Simulation summary

CuFe2Y5 [I4/mcm] / r2SCAN meta-GGA / plasma frequency 1.74 eV / Fermi velocity v_F (rms) 1.86 ×10⁵ m/s / ρλ 33.3 ×10⁻¹⁶ Ω m² / minimum plasma energy ħω_p 1.55 eV / Drude plasma energy (maximum over directions) 1.83 eV / electrical resistivity times electron mean free path (ρ·λ) for transport along the best axis 30.5 ×10⁻¹⁶ Ω m²
W5RhIr4 [P4/mmm] / r2SCAN meta-GGA / plasma frequency 6.92 eV / Fermi velocity v_F (rms) 8.20 ×10⁵ m/s / ρλ 8.68 ×10⁻¹⁶ Ω m² / minimum plasma energy ħω_p 5.72 eV / Drude plasma energy (maximum over directions) 7.45 eV / electrical resistivity times electron mean free path (ρ·λ) for transport along the best axis 7.47 ×10⁻¹⁶ Ω m²
Cu5Ga2Zn [P4/mmm] / r2SCAN meta-GGA / plasma frequency 8.62 eV / Fermi velocity v_F (rms) 12.6 ×10⁵ m/s / ρλ 8.43 ×10⁻¹⁶ Ω m² / minimum plasma energy ħω_p 8.36 eV / Drude plasma energy (maximum over directions) 8.74 eV / electrical resistivity times electron mean free path (ρ·λ) for transport along the best axis 8.18 ×10⁻¹⁶ Ω m²
B2EuRh3 [P6/mmm] / r2SCAN meta-GGA / plasma frequency 3.17 eV / Fermi velocity v_F (rms) 3.88 ×10⁵ m/s / ρλ 23.4 ×10⁻¹⁶ Ω m² / minimum plasma energy ħω_p 2.74 eV / Drude plasma energy (maximum over directions) 3.88 eV / electrical resistivity times electron mean free path (ρ·λ) for transport along the best axis 16.0 ×10⁻¹⁶ Ω m²
CCo2In2Y2 [C2/m] / r2SCAN meta-GGA / plasma frequency 2.20 eV / Fermi velocity v_F (rms) 2.80 ×10⁵ m/s / ρλ 30.9 ×10⁻¹⁶ Ω m² / minimum plasma energy ħω_p 1.38 eV / Drude plasma energy (maximum over directions) 2.55 eV / electrical resistivity times electron mean free path (ρ·λ) for transport along the best axis 23.6 ×10⁻¹⁶ Ω m²
GaP3Pt7Sr2 [I-4m2] / r2SCAN meta-GGA / plasma frequency 2.31 eV / Fermi velocity v_F (rms) 3.34 ×10⁵ m/s / ρλ 32.5 ×10⁻¹⁶ Ω m² / minimum plasma energy ħω_p 0.55 eV / Drude plasma energy (maximum over directions) 2.80 eV / electrical resistivity times electron mean free path (ρ·λ) for transport along the best axis 22.3 ×10⁻¹⁶ Ω m²
La3Ni2Sn4 [C2/m] / r2SCAN meta-GGA / plasma frequency 2.64 eV / Fermi velocity v_F (rms) 3.12 ×10⁵ m/s / ρλ 24.3 ×10⁻¹⁶ Ω m² / minimum plasma energy ħω_p 1.74 eV / Drude plasma energy (maximum over directions) 3.23 eV / electrical resistivity times electron mean free path (ρ·λ) for transport along the best axis 17.7 ×10⁻¹⁶ Ω m²
CaRhSi2Zn [I-4m2] / r2SCAN meta-GGA / plasma frequency 4.68 eV / Fermi velocity v_F (rms) 5.28 ×10⁵ m/s / ρλ 12.7 ×10⁻¹⁶ Ω m² / minimum plasma energy ħω_p 4.51 eV / Drude plasma energy (maximum over directions) 4.77 eV / electrical resistivity times electron mean free path (ρ·λ) for transport along the best axis 12.3 ×10⁻¹⁶ Ω m²
NiS2Zr6 [P-62m] / r2SCAN meta-GGA / plasma frequency 3.03 eV / Fermi velocity v_F (rms) 3.53 ×10⁵ m/s / ρλ 20.6 ×10⁻¹⁶ Ω m² / minimum plasma energy ħω_p 1.53 eV / Drude plasma energy (maximum over directions) 4.78 eV / electrical resistivity times electron mean free path (ρ·λ) for transport along the best axis 8.54 ×10⁻¹⁶ Ω m²
InSc7 [Fm-3m] / r2SCAN meta-GGA / plasma frequency 2.31 eV / Fermi velocity v_F (rms) 2.51 ×10⁵ m/s / ρλ 23.8 ×10⁻¹⁶ Ω m²
Mg2NiZn2 [C2/c] / r2SCAN meta-GGA / plasma frequency 5.12 eV / Fermi velocity v_F (rms) 6.66 ×10⁵ m/s / ρλ 13.7 ×10⁻¹⁶ Ω m² / minimum plasma energy ħω_p 4.69 eV / Drude plasma energy (maximum over directions) 5.33 eV / electrical resistivity times electron mean free path (ρ·λ) for transport along the best axis 12.7 ×10⁻¹⁶ Ω m²
AuCu2Pt [Cmmm] / r2SCAN meta-GGA / plasma frequency 6.32 eV / Fermi velocity v_F (rms) 8.63 ×10⁵ m/s / ρλ 10.9 ×10⁻¹⁶ Ω m² / minimum plasma energy ħω_p 6.08 eV / Drude plasma energy (maximum over directions) 6.56 eV / electrical resistivity times electron mean free path (ρ·λ) for transport along the best axis 10.2 ×10⁻¹⁶ Ω m²